Simulation summary

Crystal; Space group; Functional; Remark; Result; experiment
monoclinic TlCr2V3S8; Cm, No. 8; DFT (r2SCAN); has imaginary modes; "most imaginary phonon frequency -17 cm-1; highest phonon frequency 409 cm-1; highest longitudinal phonon frequency at gamma 408 cm-1"; -
monoclinic Ag3Zn2F8; C2/m, No. 12; DFT (r2SCAN); has imaginary modes; most imaginary phonon frequency -16 cm-1; -
B2 CaO; -; DFT (r2SCAN); has imaginary modes; "most imaginary phonon frequency -128 cm-1; highest phonon frequency 540 cm-1; highest longitudinal phonon frequency at gamma 540 cm-1"; CaO (Fm-3m): zone-centre LO phonon = 577 cm⁻¹
tetragonal Pd8Se; I4/mmm, No. 139; DFT (r2SCAN); has imaginary modes; "most imaginary phonon frequency -106 cm-1; highest phonon frequency 216 cm-1"; -
Sr2SeO5; I4mm; DFT (r2SCAN); has imaginary modes; "most imaginary phonon frequency -34 cm-1; highest phonon frequency 881 cm-1; highest longitudinal phonon frequency at gamma 881 cm-1"; -
triclinic Ag3CuS2; P1, No. 1; DFT (r2SCAN); has imaginary modes; "most imaginary phonon frequency -10 cm-1; highest phonon frequency 419 cm-1; highest longitudinal phonon frequency at gamma 410 cm-1"; -
tetragonal Sr3Lu2O6; I4/mmm, No. 139; DFT (r2SCAN); has imaginary modes; "most imaginary phonon frequency -130 cm-1; highest phonon frequency 726 cm-1; highest longitudinal phonon frequency at gamma 704 cm-1"; -
monoclinic Rb3CoF6; C2/m, No. 12; r2SCAN+U; has imaginary modes; "most imaginary phonon frequency -37 cm-1; highest phonon frequency 536 cm-1; highest longitudinal phonon frequency at gamma 536 cm-1"; -
Sr3CuNb2O9; C2/m; DFT (r2SCAN); has imaginary modes; "most imaginary phonon frequency -114 cm-1; highest phonon frequency 850 cm-1; highest longitudinal phonon frequency at gamma 844 cm-1"; -
orthorhombic NbO(PO4); Pnma; DFT (r2SCAN); has imaginary modes; "most imaginary phonon frequency -53 cm-1; highest phonon frequency 1240 cm-1; highest longitudinal phonon frequency at gamma 1238 cm-1"; -